Simulation summary

Formula; Space group; Theory; Least plasma energy over polarisations [eV]; Ratio of the second-greatest to the greatest of the three principal plasma energies; Share of sunlight that a flat surface absorbs [%]; Transmittance of daylight through a film 10 nm thick [%]; Plasmonic quality −ε1/ε2 at 633 nm; Reflectance at 633 nm [%]
AuGeTe; Pmn21; DFT (r2SCAN); 1.66; 0.74; 50; 18; 0.00; 51
La3Al2O7; I4/mmm; r²SCAN+rVV10; 0.51; 1; 81; 84; 0.00; 13